When HAuO2 (Pa-3) is calculated with PBEsol, the volume of the conventional unit cell (Z = 4) is 148.5 Å³ and the volume per atom is 9.281 Å³. We ran PBEsol on SrIn2O4 (P21/m) and found that its unit cell volume is 204.9 Å³, its number of formula units Z is 2 and its volume per atom is 14.64 Å³. We ran PBEsol on ordered Rb0.5K0.5Se3 (C2/m) and found that its unit cell volume is 480.2 Å³ and its number of atoms in the cell is 16. When Sr3YbO4 (Pm-3m) is calculated with r2SCAN, the cell volume is 130.8 Å³, the number of formula units Z is 1 and the volume per atom is 16.35 Å³. We ran r2SCAN on Ti12PtIn3 (P4/mmm) and found that its unit cell volume is 289.3 Å³ and its number of formula units Z is 1. We ran r²SCAN+rVV10 on Rb2Pm2NpS6 (C2/m) and found that its unit cell volume (Z = 2) is 672.5 Å³ and its volume per atom is 30.57 Å³. We ran r2SCAN on Na2RuSbO6 (R-3) and found that its cell volume V (hexagonal axes, 60 atoms) is 756.6 Å³ and its volume per atom is 12.61 Å³. When CaTl (R-3m) is calculated with optB88-vdW, the unit-cell volume (hexagonal axes, 6 atoms) is 175.6 Å³. When ordered Ba0.75Sr0.25 (P-6m2) is calculated with HSE06, the cell volume is 261.1 Å³ and the number of atoms in the cell is 4. We ran PBEsol on Fe3Sn (P63/mmc) and found that its unit cell volume is 105.5 Å³ and its number of atoms in the cell is 8. When Cr5NiS8 (P-1) is calculated with PET-OMat-S (machine-learned potential) (remark: not the ground state), the cell volume V (14 atoms) is 226.9 Å³. We ran PBEsol on Ca2BiSbO6 (R3) and found that its conventional cell volume (hexagonal axes, 30 atoms) is 423.6 Å³ and its volume per atom is 14.12 Å³. We ran optPBE-vdW on Ca3Cu2 (P-3m1) and found that its cell volume V (Z = 1) is 135.9 Å³. When BaSrCa2Li (P4/mmm) is calculated with PBEsol+D3(BJ), the unit cell volume is 213.2 Å³ and the number of formula units Z is 1. We ran r2SCAN on MgNiO3 (R-3) and found that its volume of the unit cell (hexagonal axes, Z = 6) is 278.7 Å³ and its volume per atom is 9.290 Å³. We ran PET-MAD-S 1.6 (machine-learned potential) on Sn2Si3C3 (Pm) and found that its unit-cell volume (8 atoms) is 126.6 Å³. When Ba2La2CoTe2O12 (R-3) is calculated with HSE06, the unit-cell volume (hexagonal axes) is 784.3 Å³, the number of formula units Z is 3 and the volume per atom is 13.76 Å³. When MnFe (P4/nmm) is calculated with PBEsol, the unit cell volume (Z = 2) is 43.35 Å³ and the volume per atom is 10.84 Å³. We ran r2SCAN on GeSi5N8 (R-3m) and found that its unit cell volume (hexagonal axes) is 357.9 Å³, its number of formula units Z is 3 and its volume per atom is 8.522 Å³. When RbKAuBr4 (Pmmm) is calculated with r2SCAN, the volume of the unit cell is 252.2 Å³ and the number of atoms in the cell is 7. We ran HSE06 on Pd8Sn3 (C2/m) and found that its conventional cell volume is 356.8 Å³ and its number of atoms in the cell is 22. We ran r2SCAN on SrPd2F8 (C2/m) and found that its cell volume V (22 atoms) is 332.0 Å³. When Ti3Zn2Ga (Cmmm) is calculated with MACE-MPA-0 (machine-learned potential), the unit cell volume is 187.4 Å³, the number of formula units Z is 2 and the volume per atom is 15.61 Å³. We ran r²SCAN+rVV10 on Rb2NaAu3Bi2 (P21/m) and found that its unit cell volume (Z = 2) is 485.9 Å³ and its volume per atom is 30.37 Å³. We ran PBEsol on RuNi4Al5 (P4/mmm) and found that its conventional cell volume is 120.7 Å³, its number of atoms in the cell is 10 and its volume per atom is 12.07 Å³. We ran r²SCAN+U on BaMg2Sb2 (P-3m1) and found that its volume of the conventional unit cell is 162.8 Å³, its number of atoms in the cell is 5 and its volume per atom is 32.57 Å³. We ran r2SCAN on Ta2Ni9Zn (P-3m1) and found that its volume of the unit cell is 139.9 Å³ and its number of formula units Z is 1. When cubic antiperovskite Ba3SnO is calculated with vdW-DF3-opt1, the unit cell volume (Z = 1) is 156.9 Å³. We ran PBEsol on ZrInSi2 (P4/mmm) and found that its cell volume V (4 atoms) is 71.29 Å³. We ran r2SCAN on Ag2HfWO6 (Fm-3m) and found that its volume of the conventional unit cell (Z = 4) is 502.9 Å³ and its volume per atom is 12.57 Å³. We ran PBEsol on Ti2Zn3Al3 (Pmmm) and found that its unit cell volume is 117.7 Å³ and its number of atoms in the cell is 8. When K3CuI4 (I-43m) is calculated with r²SCAN+rVV10, the unit cell volume (16 atoms) is 570.7 Å³.